Sr3Ta2VO9 (P-3m1)
functional: hybrid DFT (HSE06)
max abs(m) in V atomic spheres: 2.01 Bohr magnetons

Rb2MoBr6 (Fm-3m)
functional: hybrid DFT (HSE06)
max abs(m) in Mo atomic spheres: 1.51 Bohr magnetons

Sr3Co2NbO9 (C2)
functional: hybrid DFT (HSE06)
max abs(m) in Co atomic spheres: 2.73 Bohr magnetons
max abs(m) in O atomic spheres: 0.22 Bohr magnetons

PdIn5S8 (F-43m)
functional: hybrid DFT (HSE06)
max abs(m) in Pd atomic spheres: 0.52 Bohr magnetons

V5P6O24Te (P1)
functional: hybrid DFT (HSE06)
max abs(m) in V atomic spheres: 2.23 Bohr magnetons